{"compound": "Ba2BiSbO2Te3", "space_group": "Cm", "method": "r2SCAN+D3(BJ)", "remark": "doubtful: it includes the strain energy of another functional's geometry", "energy of mixing from Ba2Bi2O2Te3 and Ba2Sb2O2Te3 in the C2/m structure [meV/atom]": -0.242}